{"formula": "(110) LaMg8 surface", "sg": "I4/mmm, no. 139", "case": "20.3-Å-thick slab", "xc": "HSE06", "remark": "doubtful: it includes the strain energy of another functional's geometry", "γ_surf [J/m^2]": 0.76}
{"formula": "(11-23) TiAlBiPbO6 surface", "sg": "R3m, no. 160", "xc": "r²SCAN", "γ_surf [J/m^2]": 0.98}
{"formula": "Na12BiNb3O16", "sg": "R3m", "case": "(02-21) surface", "xc": "r²SCAN", "γ_surf [J/m^2]": 0.52}
{"formula": "(2-1-13) Te3Se3 surface", "sg": "R-3, no. 148", "xc": "r2SCAN+rVV10", "γ_surf [J/m^2]": 0.22}